DFT results

Formula & Space group & Theory & Width of hyperbolic range [eV] & Mean interband ε2 from 800 to 2500 nm \\
\hline
orthorhombic intermetallic Y$_6$Ag$_5$Ga & Cmmm, #65 & DFT-r2SCAN & 0.00 & 31 \\